YTeO3(NO3) [Cmce] by r2SCAN+rVV10 => electric field gradient Vzz at Te -50.7 ×10²¹ V/m², asymmetry parameter η of the Te EFG tensor 0.31
AgMgGaF6 [P-31c] by r²SCAN => root-mean-square displacement of silver along the c axis at 298 K 0.112 angstrom, u_rms,⊥c(Ag, 298 K) 0.134 angstrom, root-mean-square displacement of magnesium along the c axis at 298 K 0.137 angstrom, u_rms,⊥c(Mg, 298 K) 0.098 angstrom, root-mean-square displacement of gallium along the c axis at 298 K 0.123 angstrom, u_rms,⊥c(Ga, 298 K) 0.094 angstrom
HfV₃Al₂C₂ [P3m1] by LDA => DOS near EF (about ±0.2 eV) 0.516 states/eV per atom
PZT 50/50 [R3m], Al_{Ti} defect by r2SCAN with HSE06 band edges => N_unpaired (q = +1) 0.00, N_unpaired (q = 0) 1, N_unpaired (q = -1) 0.00